With r²SCAN, we obtain for Sc3Rh2Ag [P4/mmm] a lattice parameter a of 3.193 Å, a unit cell dimension c of 10.42 Å, a D_calc of 7.012 g/cm3, a mean nearest-neighbor separation of 2.807 Å and a separation of the closest pair of atoms of 2.763 Å. Calculations on GaSbO3 [R-3] with r2SCAN+rVV10 yield an exfoliation energy of 15.4 meV/Å², an E_exf per atom of 34 meV/atom and a monolayer ionization energy of 5.80 eV. Calculations on trigonal CsLiTiCl6 [#149] with r2SCAN+rVV10 yield an electric field gradient asymmetry η at the titanium nucleus of 0.00, a Ti quadrupolar coupling constant C_Q (absolute value) of 1.48 MHz, a max. NQR freq. (Ti) of 0.318 MHz, an EFG tensor eigenvalue V_zz for Cl of 8.56 ×10²¹ V/m², an electric field gradient asymmetry η at the chlorine nucleus of 0.06 and a Cl quadrupolar coupling constant C_Q (absolute value) of 16.9 MHz. With BLYP, we obtain for tetragonal Sr2CoSbO6 [#87] (lattice parameters set to Sr2CoBiO6 values) a magnetic moment per atom of 0.38 μ_B/atom. With PBEsol, we obtain for rhombohedral Zn5SSe3Te [#160] a harmonic average of the effective mass of holes over crystal directions of 0.246 m₀. With PBEsol, we obtain for rhombohedral CdAs2PbO6 [#146] (remark: without LO-TO splitting) a highest Γ-point phonon frequency of 721 1/cm. Calculations on hexagonal YbAgGe [#189] with RPBE yield an orientation-averaged shear modulus G of 28.2 GPa, a Young's modulus (isotropic average) of 72.8 GPa, a ν_iso of 0.291, a stiffness matrix element C11 of 87.2 GPa, a stiffness matrix element C12 of 35.9 GPa and a stiffness matrix element C13 of 48.8 GPa. In experiments on it, the C11 is 61.8 GPa (ZrNiAl type, single crystal, 4.2 K, ultrasonic phase comparison). Calculations on monoclinic MgSnSiO5 [#15] with r²SCAN yield a hole mass 13° off [101] of 1.5 m₀, a hole effective mass along the b axis of 3.6 m₀ and a hole mass 7° off [10−1] of 4.8 m₀.